Task: estimate the r2SCAN result for Eu(SeO3)Cl [Pnma].
Answer: net magnetic moment per formula unit 0.00 μB